First-principles data

r2SCAN meta-GGA run on Be3Al2Si5C8 [P3m1], no spin finished: computed band gap = 0.59 eV
PET-OMAD-S (machine-learned potential) run on Mg3N2O8 [P21/c], +2% uniaxial strain along [001] finished: mean atomic volume = 10.6 Å^3/atom
HSE06 with charge correction, and PBE+U band edges corrected to HSE06 run on Ba–O complex in GaN finished: transition level referenced to the VBM = 0.8774 eV, optical emission energy Eem = 1.96 eV
r²SCAN+rVV10 run on Ba2SrCl6 [P-62m] finished: ρ = 3.88 g/cm3, energy relative to competing phases = -4 meV per atom, cohesive energy = 4.59 eV atom⁻¹
r2SCAN meta-GGA run on K3OsO5 [P3121] (remark: the crystal is unstable) finished: O2 release energy = 3.81 eV per molecule
r2SCAN meta-GGA run on LiMgIrAl [F-43m] finished: E_form = -0.59 eV atom⁻¹
r²SCAN+rVV10 with independent particles and r²SCAN+rVV10's gap run on CsGeBr3 [Amm2] finished: IPA optical dielectric constant = 5.91, polarization anisotropy of the absorption onset = 0.32 eV
r2SCAN meta-GGA run on Eu2GaAl3 [R-3m] finished: ρ = 5.88 g/cm3, energy relative to competing phases = 15 meV per atom, cohesive energy = 3.47 eV atom⁻¹, density of states at the Fermi level = 0.73 per eV per atom